With DFT-PBEsol, we obtain for AgAl (space group I41/amd) a volume of the unit cell (8 atoms) of 130.0 Å³ and a volume per atom of 16.25 Å³. With DFT-r2SCAN, we obtain for Zn4SeS3Cl4 (space group P1) a volume of the unit cell (Z = 1) of 278.6 Å³.